Calculated properties

At the DFT (r2SCAN) level, YHfNi₂As₂ (#194) shows a mean Bader basin volume (Y) of 15.2 Å³, a mean Bader basin volume (Hf) of 13.1 Å³, a mean Bader basin volume (Ni) of 14.3 Å³ and a mean Bader basin volume (As) of 22.1 Å³.